Formula & Space group & Case & Functional & Signed HSE06+SOC energy gap of the underlying bands (negative = overlap) [eV] \\
\hline
CaO (calcium oxide) & P6$_3$/mmc & temperature: 300, bands: hse06, doping: 19 & r2SCAN's bands fitted to HSE06's (with spin-orbit coupling) & 5.17 \\
Ag$_3$NbS$_4$ (silver niobium sulfide) & P$\bar{4}$3m & temperature: 300, bands: hse06, doping: 19 & r2SCAN's bands fitted to HSE06's (with spin-orbit coupling) & 2.53 \\